## SrSi (R-3m)
PBEsol results
unit cell volume (hexagonal axes): 354.6 Å³
number of atoms in the cell: 12

## Zn5SSe4 (I-4m2)
Stillinger-Weber (force field) results
unit cell volume: 444.7 Å³
number of formula units Z: 2

## KCrSe2 (R-3m)
r2SCAN results
unit cell volume (hexagonal axes): 281.6 Å³
number of atoms in the cell: 12

## Cd3ZnSSe3 (P3m1)
PBEsol results
unit cell volume: 207.1 Å³
number of formula units Z: 1